Simulation summary

We ran r²SCAN on Mg4AgZn2 [R-3m] and found that its field gradient Vzz (Ag) is 0.52 ×10²¹ V/m², its field gradient's asymmetry (Ag) is 0.00, its field gradient Vzz (Zn) is -0.29 ×10²¹ V/m², its field gradient's asymmetry (Zn) is 0.00, its quadrupole coupling size (Zn) is 0.854 MHz and its highest NQR line (Zn) is 0.256 MHz.
We ran MACE-MPA-0 (machine-learned potential) on Nb6Mo [#12] and found that its lowest optical phonon at the zone centre (negative if imaginary) is 102.7 cm⁻¹.
We ran LDA on a Sc2Ag2C(10-11) slab [#166] (11.2 Å film) (remark: doubtful: the cells may differ in a second way, such as a distortion that only some of them made, so their differences needn't come from the stated change) and found that its work function is 3.19 eV.
When NaCu2SnF8 [Cmmm] is calculated with r2SCAN+U, the quadrupole coupling size (Cu) is 62.9 MHz, the highest NQR line (Cu) is 32.0 MHz, the field gradient Vzz (Sn) is 9.45 ×10²¹ V/m² and the field gradient's asymmetry (Sn) is 0.22.
When BaHo2CoO5 [Pnma] is calculated with r2SCAN+U (remark: has imaginary modes; without LO-TO splitting), the top optical phonon is 612 cm-1.
We ran r²SCAN on Y5Re2O12 [#12] and found that its density is 6.74 g/cm³, its energy above competing phases is -15 meV/atom and its cohesive energy is 6.86 eV/atom.
We ran r²SCAN on Sc2(HPO3)3 [#176] and found that its quadrupole coupling size (H) is 0.122 MHz, its highest NQR line (H) is 0.091 MHz, its field gradient Vzz (P) is -2.29 ×10²¹ V/m² and its field gradient's asymmetry (P) is 0.50.
When Li3LaBi2 [#164] is calculated with r²SCAN, the mean on site force constant (Li) is 33 N/m, the mean on site force constant (La) is 79 N/m and the mean on site force constant (Bi) is 76 N/m.
When a half-Heusler NaCdAs(110) slab (4.6 Å film) is calculated with HSE, the surface ionization energy is 3.73 eV.
When LaAcAs2 [#166] is calculated with r2SCAN+rVV10, the calculated band gap is 0.14 eV.
When a neutral In vacancy defect (Vac_In) (next to 2 Cl and 4 I) in ordered InCl0.25I0.75 [#65] (32-atom cell) is calculated with r²SCAN (remark: doubtful: the cell's symmetry or starting geometry may have kept it from a lower structure), the calculated widest gap near the Fermi level is 1.428 eV and the calculated gap between filled and empty levels is 0.000 eV.
When yellow-phase CsPbI3 (on the r2SCAN+rVV10 structure) is calculated with CAM-B3LYP, the calculated band gap is 5.72 eV.